DFT results

maldonite (Au2Bi) by LDA (VWN) => D(E) averaged from about 0.2 eV below to about 0.2 eV above EF 0.222 states/eV per atom
LaAlGe (space group I41md) by revPBE+D3(BJ) (remark: doubtful) => D(E) averaged from about 0.2 eV below to about 0.2 eV above EF 0.172 states/eV per atom
LaZn5 (space group P6/mmm) by PBE => D(E) averaged from about 0.2 eV below to about 0.2 eV above EF 0.386 states/eV per atom
TiMoN (space group I-4m2), (100) surface, 4.2 Å film by r2SCAN => D(E) averaged from about 0.2 eV below to about 0.2 eV above EF 0.522 states/eV per atom